- SrLa2O4 (Fd-3m), Mg on La's site, in the growth that favours it most: r²SCAN with HSE06 band edges (remark: further charges may be stable) defect formation energy at the valence band maximum (q = +1) 1.82 eV, defect formation energy at the valence band maximum (q = 0) 2.50 eV, defect formation energy at the valence band maximum (q = -1) 3.65 eV
- ErMoO4F (P2_1/c), Co_Mo, under the most favorable growth conditions for the defect: r²SCAN with HSE06 band edges defect formation energy at the valence band maximum (q = +1) 3.24 eV, defect formation energy at the valence band maximum (q = 0) 4.62 eV, defect formation energy at the valence band maximum (q = -1) 6.86 eV, defect formation energy at the valence band maximum (q = -2) 9.79 eV, defect formation energy at the valence band maximum (q = -3) 14.34 eV
- SrLuCuS3 (strontium lutetium copper sulfide) (Cmcm), Mg_Lu, under the most favorable growth conditions for the defect: r²SCAN with HSE06 band edges defect formation energy at the valence band maximum (q = 0) 1.10 eV, defect formation energy at the valence band maximum (q = -1) 1.15 eV
- In2TeO6 (P321), F on O's site, site 6g at 0.13 0.59 0.27, in the growth that favours it most: r²SCAN with HSE06 band edges (remark: further charges may be stable) defect formation energy at the valence band maximum (q = +1) -2.08 eV, defect formation energy at the valence band maximum (q = -1) 4.69 eV
- Sr2ZnS3 (strontium zinc sulfide) (Pnma), Vac_Sr, 4c position, (x, y, z) = (0.24, 0.25, 0.96), growth chemical potentials minimizing the defect's E_form: r²SCAN with HSE06 band edges (remark: further charges may be stable) defect formation energy at the valence band maximum (q = +4) 0.93 eV, defect formation energy at the valence band maximum (q = +2) 0.58 eV, defect formation energy at the valence band maximum (q = +1) 1.91 eV, defect formation energy at the valence band maximum (q = 0) 1.90 eV, defect formation energy at the valence band maximum (q = -2) 3.94 eV
- LiGeSe2 (P-1), S_Se, 2i site at (0.24, 0.02, 0.75), under the growth conditions most favorable for the defect: r²SCAN with HSE06 band edges defect formation energy at the valence band maximum (q = 0) 0.12 eV
- ZrO2 (Pca21), Si on O's site, site 4a at 0.13 0.43 0.36, in the growth that favours it most: r²SCAN with HSE06 band edges (remark: further charges may be stable) defect formation energy at the valence band maximum (q = -2) 14.46 eV
- HgCdS2 (mercury cadmium sulfide) (Pna2_1), La_Hg, under the most favorable growth conditions for the defect: r²SCAN+rVV10 with HSE06 band edges defect formation energy at the valence band maximum (q = +1) 0.10 eV, defect formation energy at the valence band maximum (q = 0) 1.41 eV
- ScTaO4 (scandium tantalum oxide) (Pnc2), N_O, 4c position, (x, y, z) = (0.34, 0.74, 0.56), growth chemical potentials minimizing the defect's E_form: r²SCAN with HSE06 band edges (remark: further charges may be stable) defect formation energy at the valence band maximum (q = +3) -2.22 eV, defect formation energy at the valence band maximum (q = +2) -1.04 eV, defect formation energy at the valence band maximum (q = +1) 1.13 eV, defect formation energy at the valence band maximum (q = 0) 2.46 eV, defect formation energy at the valence band maximum (q = -1) 4.26 eV
- GaAl3N4 (gallium aluminum nitride) (Pm), Al_i, under the most favorable growth conditions for the defect: r²SCAN with HSE06 band edges defect formation energy at the valence band maximum (q = +3) -0.18 eV, defect formation energy at the valence band maximum (q = -2) 20.86 eV
- alpha-NaFeO2-type SrHfN2 (R-3m), Mn on Hf's site, in the growth that favours it most: r²SCAN with HSE06 band edges (remark: further charges may be stable) defect formation energy at the valence band maximum (q = 0) 1.91 eV, defect formation energy at the valence band maximum (q = -1) 3.08 eV
- La3SbO3 (C2/m), Vac_Sb, under the most favorable growth conditions for the defect: r²SCAN with HSE06 band edges defect formation energy at the valence band maximum (q = +3) -0.18 eV, defect formation energy at the valence band maximum (q = +2) -0.32 eV, defect formation energy at the valence band maximum (q = +1) 0.11 eV